At the PET-MAD-S 1.6+D3(BJ) (machine-learned potential) level, Ag2ZrCl6 (#148) (+2% equibiaxial strain in (0001), other strain components zero) shows a lowest optical phonon at the zone centre (negative if imaginary) of 39.49 cm⁻¹.
According to MACE-MPA-0 (machine-learned potential), V3Al (#123) (-2.4% equibiaxial strain in (100), other strain components zero) has a lowest optical phonon at the zone centre (negative if imaginary) of 155.8 cm⁻¹.
At the r²SCAN level, β-tin (#141) (+2% (110) biaxial strain) shows a lowest optical phonon at the zone centre (negative if imaginary) of 49.29 cm⁻¹.
At the MACE-MPA-0+D3(BJ) (machine-learned potential) level, CsScS2 (#194) (uniaxially strained by -1.5% along [1-100]) shows a lowest optical phonon at the zone centre (negative if imaginary) of 52.53 cm⁻¹.
At the PBEsol level, AlBP2 (#156) shows a lowest optical phonon at the zone centre (negative if imaginary) of 119.5 cm⁻¹, a mean lattice thermal conductivity at 300 K of 54.98 W/(m K), a lattice thermal conductivity across the c axis at 300 K of 57.86 W/(m K), a lattice thermal conductivity along the c axis at 300 K of 49.22 W/(m K) and a mean lattice thermal conductivity at 300 K with a single isotope of each element of 55.77 W/(m K).
According to LDA, GeClBr (#31) has a lowest optical phonon at the zone centre (negative if imaginary) of 41.37 cm⁻¹.
According to PBEsol, Sc4S4TeSe (#12) has a lowest optical phonon at the zone centre (negative if imaginary) of 21.71 cm⁻¹.
At the rVV10 level, paraelectric thiourea (CH4N2S) (at a pressure of 4.5 GPa) shows a lowest optical phonon at the zone centre (negative if imaginary) of 35.69 cm⁻¹.
At the SevenNet-l3i5 (machine-learned potential) level, Cu2CdGeS2Se2 (#42) shows a lowest optical phonon at the zone centre (negative if imaginary) of 48.61 cm⁻¹.
At the PET-OMat-S+D3(BJ) (machine-learned potential) level, sodium metaborate (#36) (uniaxially strained by +3% along [010]) (remark: doubtful: it relaxed to a cell whose proportions differ from the given one's by over 8%) shows a lowest optical phonon at the zone centre (negative if imaginary) of 21.41 cm⁻¹.
According to SevenNet-0 (machine-learned potential), ScZrO (#129) has a lowest optical phonon at the zone centre (negative if imaginary) of 97.05 cm⁻¹.
According to PBEsol, IrIn2 (C2/m) (+3% biaxial strain in the (001) plane) has a lowest optical phonon at the zone centre (negative if imaginary) of 87.34 cm⁻¹.
According to PBEsol, GaAlNP (#160) (at a pressure of 2 GPa) has a lowest optical phonon at the zone centre (negative if imaginary) of 114.0 cm⁻¹.
At the r²SCAN level, Ba2HfS4 (I4/mmm) (-0.75% biaxial strain in the (001) plane) shows a lowest optical phonon at the zone centre (negative if imaginary) of 60.20 cm⁻¹, a mean electronic relative permittivity of 6.155 and a long-wavelength refractive index (mean over directions) of 2.481.
As measured, ZnSiN2 (Pna21) has a refractive index of 2.205 (film, at 676.4 nm, along c, TE max guided mode, assumed to be n_z). According to PBEsol, ZnSiN2 (I-42d) has a lowest optical phonon at the zone centre (negative if imaginary) of 178.8 cm⁻¹, a mean electronic relative permittivity of 5.266, a long-wavelength refractive index (mean over directions) of 2.295 and a birefringence (extraordinary less ordinary index) of -0.033.
At the WC level, NbMo5 (Cmmm) shows a lowest optical phonon at the zone centre (negative if imaginary) of 163.4 cm⁻¹.